At the DFT-r2SCAN level, gadolinium oxycarbonate [Ama2] shows a number of electrons in occupied 2p states per O atom of 4.8 and a normalized first moment of the occupied O 2p projected density of states about the VBM of -2.42 eV.
According to r2SCAN+rVV10, Cs3Rb(SeO3)2 [P-3m1] has a number of electrons in occupied 2p states per O atom of 5.0 and a normalized first moment of the occupied O 2p projected density of states about the VBM of -1.93 eV.
At the r2SCAN+rVV10 level, BaCaAg2Bi2 [P-3m1] shows a number of electrons in occupied 5p states per Ba atom of 6.0, a centre of gravity of the occupied Ba 5p states with respect to the Fermi energy of -14.41 eV, a number of electrons in occupied 4d states per Ag atom of 9.9, a centre of gravity of the occupied Ag 4d states with respect to the Fermi energy of -5.36 eV, a number of electrons in occupied 6s states per Bi atom of 1.8 and a centre of gravity of the occupied Bi 6s states with respect to the Fermi energy of -11.31 eV.
According to DFT-r2SCAN, Li3Pu3VS8 [R-3m] has a number of electrons in occupied 6d states per Pu atom of 2.2, a number of electrons in occupied 5f states per Pu atom of 5.3, a centre of gravity of the occupied Pu 5f states with respect to the Fermi energy of -1.30 eV, a number of electrons in occupied 3d states per V atom of 3.6, a centre of gravity of the occupied V 3d states with respect to the Fermi energy of -2.02 eV and a number of electrons in occupied 3p states per S atom of 4.7.